DFT results

crystal	symmetry	method	magnitude of e²qQ/h at the Ga site [MHz]	highest nuclear quadrupole resonance frequency of gallium [MHz]
ordered In0.5Ga0.5Sn3	#123	r2SCAN	6.72	3.36